{"formula": "monoclinic YMnInSe3", "sg": "P2_1/m", "xc": "r²SCAN+rVV10", "isochoric heat capacity (50 K) [J/(mol K)]": 67.2, "isochoric heat capacity (100 K) [J/(mol K)]": 112.2, "isochoric heat capacity (200 K) [J/(mol K)]": 138.0, "isochoric heat capacity (298 K) [J/(mol K)]": 144.0, "isochoric heat capacity (600 K) [J/(mol K)]": 148.2, "isochoric heat capacity (1000 K) [J/(mol K)]": 149.4}
{"formula": "orthorhombic ordered Ta0.5Nb0.5W7", "sg": "Cmmm", "xc": "DFT (r2SCAN)", "energy above hull [meV/atom]": 3, "cohesive energy [eV/atom]": 7.91, "states at Fermi level [per eV per atom]": 0.35, "unenhanced Sommerfeld coefficient [mJ/(mol K²)]": 6.64, "density [g/cm³]": 18.34, "formation energy with spin-orbit coupling [eV/atom]": -0.043}
{"formula": "tetragonal Ti2Ag", "sg": "I4/mmm", "case": "-1.5% uniaxial deformation along [001]", "xc": "PBEsol+DMFT", "electronic heat capacity coefficient γ [mJ/(mol K²)]": 4.323}
{"formula": "trigonal Ca2(CN2)F2", "sg": "P-3m1", "xc": "DFT (r2SCAN)", "isochoric heat capacity (50 K) [J/(mol K)]": 15.4, "isochoric heat capacity (100 K) [J/(mol K)]": 58.8, "isochoric heat capacity (200 K) [J/(mol K)]": 111.3, "isochoric heat capacity (298 K) [J/(mol K)]": 132.3, "isochoric heat capacity (600 K) [J/(mol K)]": 155.4, "isochoric heat capacity (1000 K) [J/(mol K)]": 165.2}
{"formula": "tetragonal CaAuGa6", "sg": "P4/mmm", "xc": "DFT (r2SCAN)", "energy above hull [meV/atom]": 8, "cohesive energy [eV/atom]": 3.16, "states at Fermi level [per eV per atom]": 0.27, "unenhanced Sommerfeld coefficient [mJ/(mol K²)]": 5.12, "density [g/cm³]": 6.98, "formation energy with spin-orbit coupling [eV/atom]": -0.356}
{"formula": "monoclinic CoNiB2", "sg": "P2_1/m", "xc": "a learned potential, harmonic, at constant volume, without any electrons' part, on a structure that the potential relaxed and DFT didn't", "harmonic heat capacity at 298 K by a learned potential [J/(mol K)]": 72.4}
{"formula": "VSn3Se8", "sg": "P-3m1", "case": "-2.25% biaxial strain in the (0001) plane", "xc": "PBEsol+DMFT", "electronic heat capacity coefficient γ [mJ/(mol K²)]": 44.39}
{"formula": "Ca3Mg2Rh", "sg": "C2/c", "xc": "DFT (r2SCAN)", "energy above hull [meV/atom]": 86, "cohesive energy [eV/atom]": 2.70, "states at Fermi level [per eV per atom]": 0.62, "unenhanced Sommerfeld coefficient [mJ/(mol K²)]": 8.82, "density [g/cm³]": 2.76}